Simulation summary

1. hcp rhenium (P63/mmc, hexagonal), under biaxial strain of +1.5% in the (10-10) plane: vdW-DF-C09 frequency of the lowest Γ-point optical mode (negative values denote imaginary frequencies) 82.04 cm⁻¹
2. CaC2 (I4/mmm): GW (G0W0@PBE) calculated E_g 2.99 eV
3. TiMoBr2Cl4 (C2, monoclinic): r²SCAN+U+rVV10 formation enthalpy -1.45 eV per atom
4. Gd2Ir9B (P6/mmm, hexagonal): a learned potential, which relaxed it where DFT didn't MLFF-relaxed volume 16.16 Å³ per atom, MLIP formation energy of the MLIP-relaxed structure -0.352 eV per atom, energy above the hull after geometry optimization with a machine-learning force field alone 120 meV atom⁻¹
5. TcAlSi (C2/m, monoclinic): r²SCAN+rVV10 crystal density 6.37 g cm⁻³, decomposition energy (negative if stable) 33 meV atom⁻¹, E_coh per atom 5.72 eV per atom
6. manganese dioxide (P2/m, monoclinic): PET-OMat thermal pressure coefficient at room temperature from a machine-learning potential 1.24 MPa/K
7. KCuH2 (R-3m): r2SCAN crystal density 2.13 g cm⁻³, decomposition energy (negative if stable) 173 meV atom⁻¹, E_coh per atom 2.38 eV per atom
8. SO3I2Cl (P-1): HSE06+D3 calculated E_g 0.94 eV
9. cubic rubidium sulfide, P = 8 GPa: PBEsol Hill-averaged shear modulus G_H 5.14 GPa, VRH Young's modulus 14.90 GPa, single-crystal elastic constant C11 59.43 GPa, single-crystal elastic constant C12 43.24 GPa, single-crystal elastic constant C44 3.76 GPa
10. BaTh2Pd3P3 (P-6m2, hexagonal): r2SCAN volume 21.7 Å³ per atom
11. KLuHgTe3 (R-3m, rhombohedral): HSE06 calculated E_g 1.34 eV
12. Mn2FeO6 (P-421m): r²SCAN+U maximum atomic magnetic moment μ_max 3.46 μB, spontaneous magnetization 0.55 T, energy by which FM order is favored over the best competing order -29 meV per magnetic atom